Task: estimate the PBEsol result for trigonal In<sub>2</sub>B<sub>2</sub>AsP<sub>3</sub> (P3m1).
Answer: unit-cell volume (Z = 1) 137.5 Å³

Q: What does rVV10 give for Pb4S2TeSe (Pm)?
A: The unit-cell volume is 245.9 Å³ and the number of formula units Z is 1.

Task: estimate the SevenNet-l3i5 (machine-learned potential) result for trigonal MoPt (P-3m1).
Answer: unit-cell volume 127.6 Å³, number of formula units Z 4 and volume per atom 15.95 Å³

Task: estimate the r²SCAN result for trigonal Hf<sub>15</sub>Ti<sub>16</sub>FeAl<sub>16</sub> (P-3m1).
Answer: unit-cell volume 861.1 Å³ and number of atoms in the cell 48

Q: What does PBEsol give for trigonal Ta<sub>3</sub>Nb<sub>4</sub>VC<sub>4</sub> (P3m1)?
A: The unit-cell volume (Z = 1) is 160.4 Å³.

Task: estimate the PET-OMat-S+D3(BJ) (machine-learned potential) result for monoclinic CdHgBeZnS<sub>4</sub> (Cm).
Answer: unit-cell volume 994.2 Å³ and number of atoms in the cell 48

Q: What does r²SCAN give for rhombohedral Na<sub>3</sub>PdRh<sub>3</sub>O<sub>8</sub> (R-3m)?
A: The unit-cell volume (hexagonal axes, 45 atoms) is 516.1 Å³ and the volume per atom is 11.47 Å³.

Task: estimate the r²SCAN result for monoclinic Ge<sub>4</sub>O<sub>3</sub>Se<sub>5</sub> (P2).
Answer: unit-cell volume 282.2 Å³ and number of formula units Z 1

Q: What does r²SCAN give for Cs2K (P42/mnm)?
A: The unit-cell volume is 3193 Å³ and the number of formula units Z is 10.

Task: estimate the r²SCAN result for hexagonal Sr<sub>2</sub>Tl<sub>3</sub>In<sub>3</sub> (P-6m2).
Answer: unit-cell volume 236.2 Å³ and number of formula units Z 1

Task: estimate the r²SCAN result for hexagonal Co<sub>2</sub>ZrGe (P6<sub>3</sub>/mmc).
Answer: unit-cell volume 115.9 Å³ and number of atoms in the cell 8

Task: estimate the MACE-MPA-0+D3(BJ) (machine-learned potential) result for MgZnGeSiAs4 (I-4).
Answer: unit-cell volume 368.1 Å³, number of formula units Z 2 and volume per atom 23.01 Å³

Q: What does r²SCAN+rVV10 give for hexagonal Ba<sub>2</sub>SrAg<sub>3</sub>Sb<sub>3</sub> (P6<sub>3</sub>22)?
A: The unit-cell volume is 543.2 Å³ and the number of atoms in the cell is 18.

Task: estimate the WC result for NiRhTe (F-43m).
Answer: unit-cell volume (Z = 4) 208.9 Å³

Task: estimate the PET-OMat-S (machine-learned potential) result for rhombohedral BeMg<sub>4</sub>SSe<sub>4</sub> (R3m).
Answer: unit-cell volume (hexagonal axes) 726.3 Å³ and number of atoms in the cell 30

Task: estimate the PET-OMat-S (machine-learned potential) result for tetragonal MgS<sub>3</sub> (P-42<sub>1</sub>m) (remark: doubtful: it relaxed to a cell whose proportions differ from the given one's by over 8%).
Answer: unit-cell volume (Z = 2) 207.8 Å³ and volume per atom 25.97 Å³

Task: estimate the PBEsol result for Ca2TiNbO6 (Pmm2).
Answer: unit-cell volume (Z = 1) 121.4 Å³

Task: estimate the r²SCAN result for Rb5IO6 (C2/m).
Answer: unit-cell volume 472.6 Å³, number of atoms in the cell 24 and volume per atom 19.69 Å³

Task: estimate the PBEsol result for cubic Cu<sub>3</sub>Mg<sub>3</sub>P<sub>4</sub> (P-43m).
Answer: unit-cell volume 174.8 Å³, number of atoms in the cell 10 and volume per atom 17.48 Å³

Task: estimate the r²SCAN result for monoclinic Ni<sub>3</sub>Sn<sub>4</sub> (C2/m).
Answer: unit-cell volume 248.7 Å³ and number of atoms in the cell 14

Task: estimate the rev-vdW-DF2 result for trigonal W<sub>3</sub>TaS<sub>2</sub>Se<sub>4</sub>Te<sub>2</sub> (P3m1).
Answer: unit-cell volume 256.1 Å³, number of formula units Z 1 and volume per atom 21.34 Å³

Task: estimate the PBEsol result for orthorhombic CSn<sub>3</sub> (Pmmn).
Answer: unit-cell volume 195.7 Å³ and number of atoms in the cell 8

Task: estimate the PET-OMAD-S (machine-learned potential) result for monoclinic Sc<sub>4</sub>AlInN<sub>6</sub> (C2).
Answer: unit-cell volume (24 atoms) 262.7 Å³ and volume per atom 10.95 Å³

Task: estimate the r²SCAN result for CuAg3Ge4P4S4 (R3m).
Answer: unit-cell volume (hexagonal axes) 998.7 Å³ and number of atoms in the cell 48